First-principles data

r²SCAN run on GaBO3 (P2_1) finished: unit-cell volume (10 atoms) = 102.3 Å³, volume per atom = 10.23 Å³
r2SCAN+rVV10 run on alpha-CrF4 finished: volume of the conventional unit cell = 238.0 Å³, number of atoms in the cell = 20
GGA-PBEsol run on Sn7S5SeTe (R3m) finished: volume of the conventional unit cell (hexagonal axes, 42 atoms) = 1049 Å³, volume per atom = 24.99 Å³
PBE+D2 run on YSc2AlN4 (Pmmm) finished: volume of the conventional unit cell (8 atoms) = 92.36 Å³
HSE run on Sc2Co3Fe (P6_3/mmc) (remark: doubtful) finished: unit cell volume = 177.9 Å³, number of atoms in the cell = 12
optB86b-vdW run on ThCr2Si2-type LaPd2As2 finished: cell volume V (10 atoms) = 194.3 Å³
GGA-PBE run on AuAg (R-3m) finished: unit cell volume (hexagonal axes) = 106.9 Å³, number of formula units Z = 3, volume per atom = 17.82 Å³
r²SCAN run on Fe5Si3 (P63/mcm) finished: unit-cell volume (16 atoms) = 182.7 Å³